Simulation summary

Within optB88-vdW, trigonal CrNbWN3 [P3m1] (remark: not the ground state; doubtful) is found to have a density of states within about 0.2 eV of the Fermi level of 0.651 states/eV per atom.